DFT results

Task: estimate the r2SCAN+rVV10 result for CdTe (space group P63/mmc).
Answer: magnetic moment 0.00 μB per formula unit

Task: estimate the r2SCAN+rVV10 result for Cu2GeSe2S (space group Imm2).
Answer: total spin moment 0.00 μB per formula unit

Task: estimate the r2SCAN+rVV10 result for NdLuO3 (space group Pnma) (remark: 4f moments left out).
Answer: net moment 0.00 μB/formula unit

Q: What does r2SCAN give for TaSi2 (space group I4/mmm)?
A: The total spin moment per formula unit is 0.00 μB.

Task: estimate the PBEsol result for NdNi2As2 (space group Pnma) (remark: 4f moments left out).
Answer: net moment 0.00 μB per formula unit

Task: estimate the r2SCAN result for ScRh2Al (space group Fm-3m).
Answer: total spin moment 0.00 μB per formula unit

Q: What does r2SCAN give for Hf2TaC2N (space group P-3m1)?
A: The magnetic moment is 0.00 μB/formula unit.

Task: estimate the r2SCAN+D4 result for LuCuSe2 (space group P21/c).
Answer: total spin moment 0.00 μB/formula unit

Task: estimate the r2SCAN+U result for Mn3TeO6 (space group R-3).
Answer: total magnetic moment 0.00 μB per formula unit

Q: What does r2SCAN+rVV10 give for TlInSe (space group P31m)?
A: The total magnetic moment per formula unit is 0.00 μB.

Task: estimate the r2SCAN result for CaLaCo4B4 (space group P4/mmm).
Answer: net moment per formula unit 0.00 μB

Task: estimate the r2SCAN+rVV10 result for KNiSe2 (space group R-3m) (remark: the magnetic order is undecided).
Answer: total magnetic moment 0.00 μB per formula unit

Task: estimate the r2SCAN result for PdBe5 (space group F-43m).
Answer: total spin moment 0.00 μB per formula unit

Task: estimate the r2SCAN result for IrCo2Ga (space group F-43m).
Answer: net moment per formula unit 3.78 μB

Task: estimate the HSE06 result for Zn3P2S8 (space group P-4n2).
Answer: net magnetic moment 0.00 μB per formula unit

Task: estimate the r2SCAN+rVV10 result for TlZrTeSe (space group P3m1).
Answer: magnetic moment 0.00 μB per formula unit